First-principles data

| Crystal | Space group | Method | Interband ε2 (3 eV) | Interband ε2 (5 eV) |
|---|---|---|---|---|
| intermetallic Sc6MnIn2 | P-62m | r²SCAN | 11 | 5.4 |